## Ti5Si2As (space group I4/mcm)
DFT-r2SCAN results
energy above the convex hull: 15 meV atom⁻¹
cohesive energy (E_coh): 5.31 eV/atom
density of states at the Fermi level: 0.85 per eV per atom
γ_band: 16.08 mJ/(mol K²)
mass per unit volume: 5.00 g/cm^3

## RhMnNaSe3 (space group Cmcm)
DFT-r2SCAN results
energy above the convex hull: 95 meV atom⁻¹
cohesive energy (E_coh): 3.68 eV/atom
density of states at the Fermi level: 0.10 per eV per atom
γ_band: 1.38 mJ/(mol K²)
mass per unit volume: 5.57 g/cm^3

## AgY5Si2 (space group I4/mcm)
DFT-r2SCAN results
energy above the convex hull: 35 meV atom⁻¹
cohesive energy (E_coh): 4.67 eV/atom
density of states at the Fermi level: 0.61 per eV per atom
γ_band: 11.52 mJ/(mol K²)
mass per unit volume: 4.99 g/cm^3

## Co2ScB4 (space group Immm)
DFT-r2SCAN results
energy above the convex hull: 108 meV atom⁻¹
cohesive energy (E_coh): 5.92 eV/atom
density of states at the Fermi level: 0.35 per eV per atom
γ_band: 5.67 mJ/(mol K²)
mass per unit volume: 5.65 g/cm^3

## YBa3Te4 (space group P2/c)
r²SCAN+rVV10 results
energy above the convex hull: 47 meV atom⁻¹
cohesive energy (E_coh): 4.56 eV/atom
density of states at the Fermi level: 0.34 per eV per atom
γ_band: 6.40 mJ/(mol K²)
mass per unit volume: 5.42 g/cm^3
formation energy with SOC: -1.926 eV/atom

## ZnPd5Mg4 (space group P4/mmm)
DFT-r2SCAN results
energy above the convex hull: 4 meV atom⁻¹
cohesive energy (E_coh): 3.58 eV/atom
density of states at the Fermi level: 0.30 per eV per atom
γ_band: 7.0 mJ/(mol K²)
mass per unit volume: 7.53 g/cm^3

## MnNb2Si2 (space group P4/mbm)
DFT-r2SCAN results
energy above the convex hull: 12 meV atom⁻¹
cohesive energy (E_coh): 5.70 eV/atom
density of states at the Fermi level: 0.38 per eV per atom
γ_band: 4.50 mJ/(mol K²)
mass per unit volume: 6.58 g/cm^3

## Nb3RuS6 (space group P6322)
DFT-r2SCAN results
energy above the convex hull: 0.0 meV atom⁻¹
cohesive energy (E_coh): 5.52 eV/atom
density of states at the Fermi level: 0.26 per eV per atom
γ_band: 6.0 mJ/(mol K²)
mass per unit volume: 5.49 g/cm^3

## TiSc2B6 (space group P6/mmm)
DFT-r2SCAN results
energy above the convex hull: 16 meV atom⁻¹
cohesive energy (E_coh): 6.50 eV/atom
density of states at the Fermi level: 0.27 per eV per atom
γ_band: 5.76 mJ/(mol K²)
mass per unit volume: 3.93 g/cm^3

## Pt3RhCa2Sb4 (space group P-4m2)
DFT-r2SCAN results
energy above the convex hull: 105 meV atom⁻¹
cohesive energy (E_coh): 4.43 eV/atom
density of states at the Fermi level: 0.58 per eV per atom
γ_band: 13.6 mJ/(mol K²)
mass per unit volume: 9.31 g/cm^3
formation energy with SOC: -0.728 eV/atom

## CdNi4Li (space group F-43m)
DFT-r2SCAN results
energy above the convex hull: 86 meV atom⁻¹
cohesive energy (E_coh): 3.54 eV/atom
density of states at the Fermi level: 0.61 per eV per atom
γ_band: 8.64 mJ/(mol K²)
mass per unit volume: 7.77 g/cm^3

## Cu3Pt12Cr (space group P4/mmm)
DFT-r2SCAN results
energy above the convex hull: 3 meV atom⁻¹
cohesive energy (E_coh): 5.40 eV/atom
density of states at the Fermi level: 0.91 per eV per atom
γ_band: 34.4 mJ/(mol K²)
mass per unit volume: 18.46 g/cm^3
formation energy with SOC: -0.174 eV/atom